Calculations on AuSb2Xe2F12 in P-1 with r²SCAN+rVV10 yield a C45 of -1.3 GPa, a C46 of 0.2 GPa and a C56 of 2.8 GPa. Calculations on holes in tetragonal ZrP2S6 in P42/m, #84 with HSE06 with spin–orbit coupling yield a thermoelectric power at 600 K and a carrier density of 1e+18 cm⁻³ of 689 μV K⁻¹, a thermoelectric power at 600 K and a carrier density of 1e+19 cm⁻³ of 491 μV K⁻¹, a thermoelectric power at 600 K and a carrier density of 1e+20 cm⁻³ of 294 μV K⁻¹ and a thermoelectric power at 600 K and a carrier density of 1e+21 cm⁻³ of 108 μV K⁻¹. Calculations on V(110) deposited on fluorite-type SrF2(111) with r²SCAN+rVV10 (remark: this method failed a lab check: a work of adhesion's change between two substrates) yield an ideal work of separation (W_sep) of 0.70 J/m2, a work of adhesion (capped at twice the metal surface energy) of 0.70 J/m2 and a contact angle (CA) of 140 °. With r2SCAN meta-GGA, we obtain for monoclinic Ag3ZrF7 in Cm, #8 a frequency of the strongest Raman-active phonon of 546 cm⁻¹, an area fraction of the most intense Raman line in per cent of 19, a Raman scattering efficiency of the most intense mode of 43 ×10⁻⁹ per cm per sr, a Raman scattering efficiency dS/dΩ summed over all modes of 230 ×10⁻⁹ per cm per sr and a mean ε∞ of 2.95. With DFT (PBEsol), we obtain for tetragonal Pd7Co in I4/mmm, #139 (remark: not the ground state) a volume of 14.1 Å³/atom. With r2SCAN meta-GGA, we obtain for orthorhombic Y6SnS4 in Cmcm, #63 a resistivity–mean free path product along the worst axis of 63.9 ×10⁻¹⁶ Ω m². With vdW-DF, we obtain for rhombohedral GaAlBi2 in R3m, #160 a lowest zone-center optical phonon frequency (negative if imaginary) of 29.15 cm⁻¹. With r2SCAN meta-GGA, we obtain for monoclinic AlRuO4 in P21/c, #14 an antiferromagnetic transition temperature of 278 K, a T_MFA of 428 K, a Curie-Weiss temperature θCW of -435 K, a total magnon bandwidth W_mag of 97 meV, a max. magnon speed of 39 km s⁻¹ and a minimum spin-wave velocity of 16 km s⁻¹. Calculations on a V_Cu center in tetragonal Sr2CuGaO3S in P4/nmm, #129 (in the growth that favours it most) with r²SCAN with HSE06 band edges yield an E_f(q = 0, EF = E_VBM) of 0.86 eV and an E_f(q = -1, EF = E_VBM) of 0.96 eV. Calculations on Ni2Au in I4/mmm with PET-OMat-S (machine-learned potential) yield a volume of 13.2 Å³/atom. Calculations on trigonal K2Cr2HAsO10 in P3221, #154 with r2SCAN meta-GGA (remark: has imaginary modes) yield a min. phonon freq. (imag. as negative) of -845 cm⁻¹ and a frequency of the highest phonon mode of 1424 cm⁻¹. Calculations on Fe2Ni6Ir in C2/m with r2SCAN meta-GGA yield a resistivity–mean free path product along the worst axis of 15.1 ×10⁻¹⁶ Ω m² and a spin polarization of the current of 68 %. Calculations on monoclinic Y2TiVO6 in P21/c, #14 with HSE06 hybrid DFT yield a calculated direct band gap of 1.73 eV. With DFT-LDA, we obtain for tetragonal SrCaIn2Al2Se8 in P422, #89 (remark: doubtful: it includes the strain energy of another functional's geometry) a heat of formation of -1.14 eV atom⁻¹. Calculations on orthorhombic Mg8Ag2Sn in Imm2, #44 with r2SCAN meta-GGA yield a real part of the relative permittivity at 633 nm of -20 and an imaginary part of the relative permittivity at 633 nm of 26. Calculations on triclinic AgCoF6 in P-1, #2 with Boltzmann equation in r²SCAN yield an off-diagonal fraction κOD/κL at 300 K (BTE, r2SCAN) of 8.17 % and a mean relative phonon linewidth at 300 K (r2SCAN) of 3.6 %. Calculations on tetragonal LaSc5Ru4 in P4/mmm, #123 with r2SCAN meta-GGA yield a reflectance (λ = 450 nm) of 42 %, a reflectance (λ = 550 nm) of 46 %, a reflectance (λ = 633 nm) of 46 % and a reflectance (λ = 650 nm) of 47 %. Calculations on orthorhombic LuCuS2 in Pnma, #62 with r2SCAN meta-GGA yield a C44 of 30.9 GPa, a C55 of 48.0 GPa and a C66 of 32.4 GPa. With HSE06 hybrid DFT, we obtain for the N_Si-N_i associate in Si a binding energy Eb for p-type limit, EF = Ev (positive means attraction) of 1.33 eV, a binding energy Eb for EF = Ev + Eg/2 (positive means attraction) of 2.30 eV, a binding energy Eb for n-type limit, EF = Ec (positive means attraction) of 1.80 eV and a binding energy Eb for neutral defects (positive means attraction) of 2.30 eV. With r2SCAN meta-GGA, we obtain for Y6AsP2Se3 in C2/m a dNN(Y–P) of 2.78 Å, a dNN(Y–As) of 2.84 Å and a dNN(Y–Se) of 2.92 Å. With r²SCAN with HSE06 band edges, we obtain for a Nb_Zr center in zircon-type ZrSiO4 a (−1/0) charge transition level above the VBM of 6.13 eV and a (−1/0) charge transition level below the CBM of 0.31 eV. With r²SCAN+rVV10, we obtain for orthorhombic Ba(OH)I in Pnma, #62 a bulk modulus K of 25 GPa. With r²SCAN+rVV10, we obtain for glassy ZnO-SnO2-WO3 (34 mol% SnO2 and 13 mol% WO3, balance ZnO) (remark: a learned potential made the glass) a dens. of 6.29 g/cm3. Calculations on orthorhombic ZrGaAl6 in Cmmm, #65 with r2SCAN meta-GGA yield a C11 of 161 GPa, a C12 of 71.7 GPa, a C13 of 78.0 GPa, a C22 of 164 GPa, a C23 of 45.9 GPa and a C33 of 127 GPa.